Calculated properties

At the r2SCAN+rVV10 level, monoclinic HgGe2Br4 (Cm) shows a nearest neighbours (Ge–Br) of 2.44 Å and a nearest neighbours (Hg–Ge) of 2.77 Å.
According to r2SCAN, VWP4 (Cm) has a nearest neighbours (P–P) of 2.21 Å, a nearest neighbours (V–P) of 2.42 Å and a nearest neighbours (W–P) of 2.48 Å.
At the r2SCAN level, orthorhombic V2WRh5 (Pbam) shows a nearest neighbours (V–Rh) of 2.65 Å and a nearest neighbours (W–Rh) of 2.66 Å.
At the r2SCAN+rVV10 level, NaCl-type lanthanum monoarsenide shows a nearest neighbours (La–As) of 3.09 Å.
At the r2SCAN level, tetragonal Sr2MgAu4Si3 (P-4m2) shows a nearest neighbours (Au–Si) of 2.48 Å, a nearest neighbours (Mg–Au) of 2.64 Å and a nearest neighbours (Sr–Si) of 3.34 Å.
According to r2SCAN, cubic La2RuCu (Fm-3m) has a nearest neighbours (La–Cu) of 3.11 Å and a nearest neighbours (La–Ru) of 3.11 Å.
According to r2SCAN, pyrochlore yttrium dititanate has a nearest neighbours (Ti–O) of 1.96 Å and a nearest neighbours (Y–O) of 2.19 Å.
According to r2SCAN, tetragonal Ce2RhIn8 (P4/mmm) has a nearest neighbours (Rh–In) of 2.77 Å, a nearest neighbours (In–In) of 2.94 Å and a nearest neighbours (Ce–In) of 3.28 Å.
At the r2SCAN+rVV10 level, cubic LiCr5Te8 (F-43m) shows a nearest neighbours (Cr–Te) of 2.64 Å and a nearest neighbours (Li–Te) of 2.66 Å.
According to r2SCAN, La6GaSi2 (Immm) has a nearest neighbours (Si–Si) of 2.37 Å, a nearest neighbours (La–Si) of 3.08 Å and a nearest neighbours (La–Ga) of 3.21 Å.
According to r2SCAN, monoclinic PbLuF5 (C2/c) has a nearest neighbours (Lu–F) of 2.20 Å and a nearest neighbours (Pb–F) of 2.57 Å.
According to r2SCAN+rVV10, monoclinic Tl2InPaS4 (P2/m) has a nearest neighbours (Pa–S) of 2.56 Å, a nearest neighbours (In–S) of 2.99 Å and a nearest neighbours (Tl–S) of 3.11 Å.
At the r2SCAN level, trigonal Li3LuP2 (P-3m1) shows a nearest neighbours (Li–P) of 2.44 Å, a nearest neighbours (Li–Li) of 2.53 Å and a nearest neighbours (Lu–P) of 2.84 Å.
According to r2SCAN+U, Mn2CrSbO6 (P21/c) has a nearest neighbours (Cr–O) of 1.98 Å, a nearest neighbours (Sb–O) of 1.98 Å and a nearest neighbours (Mn–O) of 2.13 Å.
According to r2SCAN+rVV10, triclinic Na7In3Se8 (P-1) has a nearest neighbours (In–Se) of 2.53 Å and a nearest neighbours (Na–Se) of 2.83 Å.
According to r2SCAN, HoMo6S8 (R-3) has a nearest neighbours (Mo–S) of 2.41 Å and a nearest neighbours (Ho–S) of 2.69 Å.
According to r2SCAN+rVV10, triclinic KRhHCl6 (P1) has a nearest neighbours (H–Cl) of 1.40 Å, a nearest neighbours (Rh–Cl) of 2.29 Å and a nearest neighbours (K–Cl) of 3.10 Å.
At the r2SCAN+U level, triclinic V4OF11 (P-1) shows a nearest neighbours (V–O) of 1.63 Å and a nearest neighbours (V–F) of 1.90 Å.
According to r2SCAN, orthorhombic Sc2Zn3Si (Fmmm) has a nearest neighbours (Zn–Si) of 2.42 Å and a nearest neighbours (Sc–Zn) of 2.92 Å.
According to r2SCAN+U, FePd2F8 (C2/m) has a nearest neighbours (Fe–F) of 1.92 Å and a nearest neighbours (Pd–F) of 1.94 Å.
At the r2SCAN level, orthorhombic Mg4Ni (Ibam) shows a nearest neighbours (Mg–Ni) of 2.57 Å.
According to r2SCAN+U, monoclinic RbK2CrF6 (P2_1/c) has a nearest neighbours (Cr–F) of 1.92 Å, a nearest neighbours (K–F) of 2.61 Å and a nearest neighbours (Rb–F) of 2.66 Å.
According to r2SCAN, monoclinic La2CrVS6 (P2_1/c) has a nearest neighbours (Cr–S) of 2.40 Å, a nearest neighbours (V–S) of 2.40 Å and a nearest neighbours (La–S) of 2.86 Å.
At the r2SCAN level, rhombohedral Be2(BO3)F (R-3c) shows a nearest neighbours (B–O) of 1.37 Å and a nearest neighbours (Be–F) of 1.57 Å.
At the r2SCAN+U level, monoclinic Na3Ni2OsO6 (C2/m) shows a nearest neighbours (Os–O) of 1.98 Å, a nearest neighbours (Ni–O) of 2.10 Å and a nearest neighbours (Na–O) of 2.32 Å.
At the r2SCAN level, TaMnP (Pnma) shows a nearest neighbours (Mn–P) of 2.33 Å and a nearest neighbours (Ta–P) of 2.56 Å.
At the r2SCAN level, orthorhombic GdY2PtAu2In3 (Amm2) shows a nearest neighbours (Pt–In) of 2.78 Å, a nearest neighbours (Au–In) of 2.91 Å, a nearest neighbours (Y–Au) of 3.06 Å and a nearest neighbours (Gd–Au) of 3.08 Å.
According to r2SCAN, trigonal Ca2SF2 (P-3m1) has a nearest neighbours (Ca–F) of 2.34 Å and a nearest neighbours (Ca–S) of 2.82 Å.
According to r2SCAN+rVV10, orthorhombic Cs2NbAtBr5 (Fmm2) has a nearest neighbours (Nb–Br) of 2.55 Å, a nearest neighbours (Nb–At) of 2.92 Å and a nearest neighbours (Cs–Br) of 3.82 Å.
According to r2SCAN, Li3Mg2IrO6 (C2/m) has a nearest neighbours (Ir–O) of 1.94 Å, a nearest neighbours (Mg–O) of 2.06 Å and a nearest neighbours (Li–O) of 2.10 Å.
At the r2SCAN level, aluminum orthophosphate-31 (R-3) shows a nearest neighbours (P–O) of 1.52 Å and a nearest neighbours (Al–O) of 1.73 Å.
According to r2SCAN+rVV10, C9H6Br3N (P-1) has a nearest neighbours (C–H) of 1.08 Å, a nearest neighbours (C–C) of 1.37 Å, a nearest neighbours (C–N) of 1.37 Å and a nearest neighbours (C–Br) of 1.88 Å.